orthorhombic GaAlAsSb (space group No. 25) was studied in OFR2, where its unit cell volume (4 atoms) equals 102.3 Å³ and its volume per atom equals 25.57 Å³.
Within DFT-PBEsol, orthorhombic Sc₅BiSe₄ (space group No. 71) is found to have a volume of the conventional unit cell (20 atoms) of 418.9 Å³ and a volume per atom of 20.94 Å³.
Within PET-OMat-S (machine-learned potential), tetragonal AlMo (space group No. 123) is found to have a unit-cell volume (2 atoms) of 30.64 Å³.
orthorhombic NbCuSiSb (space group No. 63) was studied in r2SCAN+rVV10, where its unit cell volume (32 atoms) equals 572.8 Å³ and its volume per atom equals 17.90 Å³.
monoclinic Zr₂Ag₂ZnF₁₄ (space group No. 12) was studied in DFT-PBEsol, where its volume of the conventional unit cell (38 atoms) equals 546.5 Å³.
tetragonal InGaAl₂P₄ (space group No. 115) was studied in SCAN, where its unit cell volume equals 172.5 Å³ and its number of atoms in the cell equals 8.
monoclinic Au₂GeSe₃ (space group No. 9) was studied in DFT-r2SCAN, where its volume of the conventional unit cell equals 619.8 Å³ and its number of formula units Z equals 4.
Within DFT (LDA), tetragonal La₂Ag₂Ge₃O₁₀ (space group No. 139) is found to have a conventional cell volume (34 atoms) of 395.4 Å³ and a volume per atom of 11.63 Å³.
Within DFT-PBEsol, orthorhombic molybdenum mononitride (MoN) (space group No. 62) is found to have a volume of the unit cell (8 atoms) of 78.56 Å³ and a volume per atom of 9.820 Å³.
Within DFT-PBEsol, monoclinic NbVSe₅ (space group No. 8) is found to have a volume of the unit cell (14 atoms) of 375.4 Å³ and a volume per atom of 26.82 Å³.
Within EAM (force field), tetragonal CoPdNi (space group No. 107) is found to have a cell volume of 74.83 Å³ and a number of atoms in the cell of 6.
trigonal Zr₃C₂ (space group No. 164) was studied in DFT-PBEsol, where its volume of the conventional unit cell equals 76.40 Å³, its number of atoms in the cell equals 5 and its volume per atom equals 15.28 Å³.
monoclinic InGa₃Al₂N₆ (space group No. 8) was studied in PET-OMat-S+D3(BJ) (machine-learned potential), where its unit cell volume (24 atoms) equals 282.6 Å³ and its volume per atom equals 11.77 Å³.
orthorhombic elemental phosphorus (P) (space group No. 64) was studied in optB86b-vdW, where its cell volume V (8 atoms) equals 152.1 Å³.
Within DFT-PBEsol, tetragonal W₄Cu (space group No. 87) is found to have a volume of the conventional unit cell (Z = 2) of 150.3 Å³.
Within DFT-PBEsol, orthorhombic Pb₂SnTiO₆ (space group No. 38) is found to have a volume of the conventional unit cell (20 atoms) of 262.1 Å³.
Within DFT-r2SCAN, monoclinic La₂PdIn₂ (space group No. 12) is found to have a unit-cell volume (Z = 4) of 580.2 Å³.
rock-salt SnS (space group Fm-3m) was studied in DFT-PBEsol, where its volume of the conventional unit cell (8 atoms) equals 188.8 Å³.
Within DFT-PBE, Mg5STe4 (space group R3m) is found to have a unit cell volume (hexagonal axes) of 959.2 Å³ and a number of atoms in the cell of 30.
Within r2SCAN+rVV10, rhombohedral Li₄MgTe₃ (space group No. 166) is found to have a unit cell volume (hexagonal axes) of 559.0 Å³, a number of atoms in the cell of 24 and a volume per atom of 23.29 Å³.
tetragonal Ba₂CuMgO₂TeF (space group No. 129) was studied in HSE06+D3, where its cell volume V equals 285.8 Å³ and its number of atoms in the cell equals 16.
rhombohedral GeSc₂Te₄ (space group No. 166) was studied in r2SCAN+rVV10, where its volume of the conventional unit cell (hexagonal axes, Z = 3) equals 610.9 Å³.
trigonal Hf₃ZrSe₇Te (space group No. 156) was studied in rev-vdW-DF2, where its unit-cell volume equals 305.6 Å³, its number of formula units Z equals 1 and its volume per atom equals 25.47 Å³.
TaNbP2 (space group Cm) was studied in PET-OMat-S (machine-learned potential), where its unit-cell volume equals 514.0 Å³ and its number of formula units Z equals 8.